DFT results

We ran HSE on neutral Mg on the Cd site (site 2 of 5) in triclinic MgCd5HgTe7 in P1, triclinic (pure-element reservoirs, 28-atom supercell) and found that its formation energy is -0.9 eV.
When a neutral vacant Y site in triclinic Gd3Y5O12 in P1, triclinic (1a position, fractional coordinates 0.97, 0.18, 0.72, yttrium-rich environment) is calculated with r²SCAN, the formation energy is 13.7 eV.
We ran r²SCAN on a neutral N vacancy in TaON in C2/m (site 4i at 0.26 0 0.15, N-rich) and found that its formation energy is 3.7 eV.
We ran r²SCAN on a neutral vacant N site (next to 2 Ga, 1 Mg and 1 Sn) in monoclinic MgGaSnN3 in Cc, monoclinic (pure-element reservoirs, 36-atom supercell) and found that its formation energy is 3.1 eV.